DFT results

DFT-r2SCAN predicts that Y₂PdAl in Fm-3m, cubic has a nearest neighbours (Y–Al) of 3.10 Å and a nearest neighbours (Y–Pd) of 3.10 Å.

DFT-r2SCAN predicts that Hf₂Pt₂GaBi in I-42d, tetragonal has a nearest neighbours (Hf–Pt) of 2.64 Å, a nearest neighbours (Pt–Ga) of 2.68 Å and a nearest neighbours (Pt–Bi) of 2.79 Å.

r²SCAN+rVV10 gives Cs₂Pa₂S₅ in Cmce, orthorhombic a nearest neighbours (Pa–S) of 2.72 Å and a nearest neighbours (Cs–S) of 3.44 Å.

r²SCAN+rVV10 gives In₂SnSe₄ in C2/m, monoclinic a nearest neighbours (In–Se) of 2.70 Å and a nearest neighbours (Sn–Se) of 2.97 Å.